First-principles data

Crystal; Space group; System; Functional; Remark; Result
Hf2TaRu5B2; P4/mbm; -; DFT-r2SCAN; -; "electrons per atom (filled shells, B 2p) 2.4; band centre from the Fermi level (filled shells, B 2p) -4.07 eV"
double perovskite Ba2InSbO6; -; Ho-for-In substitution (Ho_In), at the allowed chemical potentials that minimize its formation energy; r²SCAN with HSE06 band edges; -; formation energy with Fermi level at valence band top (charge 0) 0.03 eV
LaGeNO2; Imma; -; DFT-r2SCAN; -; formation energy -2.1 eV per atom
LiSrN (100) surface; P42/mmc; terminated by half a layer of Li2N over Sr2N; DFT-r2SCAN; -; "empty surface states below conduction bottom 0.47 eV; tensile surface stress averaged over directions 1.4 N/m"
Ti4BiSb; I4mm; -; DFT-r2SCAN; -; Curie Weiss temperature -201 K
LaRuIn; C2/m; -; DFT-r2SCAN; -; resistivity times mean free path along worst axis 28.5 ×10⁻¹⁶ Ω m²
GeAs2Te4; R-3m; electrons; r²SCAN with spin–orbit coupling; The undoped crystal's own electrons and holes change the coefficient by 10 μV/K or more up to 10¹⁸ per cm³ at 300 K, up to 10¹⁹ at 600 K and up to 10²⁰ at 900 K, and the second set's often at heavier doping and lower temperature too. Those values hang on the gap, and on giving electrons and holes the same relaxation time. r2SCAN usually makes a gap too narrow. HSE06 gives these bands a gap of 0.31 eV; highest power factor over relaxation time (300 K) 46 ×10¹⁰ W/(m K² s)
Sr2Cu2SiGe5; Amm2; -; BLYP; -; density of states within about 0.2 eV of the Fermi level 0.226 states/eV per atom
cubic perovskite TlMnCl3; Pm-3m; -; DFT-r2SCAN; -; cohesive energy 3.30 eV per atom
Ni6Cu3Al; P21/m; -; DFT-r2SCAN; -; volume 11 Å³ per atom
Ba11Sr4ScO16; I4/mmm; -; r²SCAN0; -; net magnetic moment 0.0 μB per atom
Y6Al2CrN3; C2/m; -; DFT-r2SCAN; "not the ground state; doubtful: the result may have an error that comes from the set-up or the analysis"; highest zone-centre vibration of the computed cell 414.6 cm⁻¹
SrGa3; P63/mmc; -; DFT-r2SCAN; -; resistivity times mean free path along worst axis 22.2 ×10⁻¹⁶ Ω m²
Y7AsP5; Cmcm; -; DFT-r2SCAN; -; "electrons per atom (filled shells, Y 4d) 2.0; electrons per atom (filled shells, As 4s) 1.6; band centre from the Fermi level (filled shells, As 4s) -11.22 eV; electrons per atom (filled shells, As 4p) 4.0; band centre from the Fermi level (filled shells, As 4p) -3.16 eV; electrons per atom (filled shells, P 3p) 4.0"
BaPbMgTe3; P21/m; -; r²SCAN+rVV10; -; "energy above hull 52 meV/atom; cohesive energy 3.60 eV/atom; density 5.58 g/cm³; formation energy with spin-orbit coupling -1.126 eV/atom"
HgCd4S2Te3; R3m; at the lattice parameters of HgZn4S2Te3; r²SCAN-L; doubtful: the gap is so narrow that the bands may be crossed or inverted; computed band gap 0.1 eV